First-principles data

## KHg₃ (P6₃/mmc, no. 194)
r²SCAN results
total magnetic moment per formula unit: 0.00 μB

## Rb₂W₃Mo₃Te₆ (P6̄, no. 174)
r²SCAN+rVV10 results
net moment per formula unit: 0.00 μB

## SmZn3N3 (P3m1)
r²SCAN results
remark: 4f moments left out
total spin moment: 0.00 μB/formula unit

## Co3P2O8 (P-1)
r²SCAN results
remark: doubtful: two programs disagree under PBEsol; another spin order may be lower
total magnetic moment: 9.00 μB per formula unit

## Na2ZnSnS4 (Pmn21)
HSE06 results
magnetic moment per formula unit: 0.00 μB

## BaSrCaFeO₆ (P4/nmm, no. 129)
r²SCAN results
remark: another spin order may be lower
magnetic moment: 4.0 μB per formula unit

## B2 ScSb
r²SCAN+rVV10 results
total magnetic moment: 0.00 μB per formula unit

## NaLiTe (P6₃/mmc, no. 194)
r²SCAN results
magnetic moment: 0.00 μB/formula unit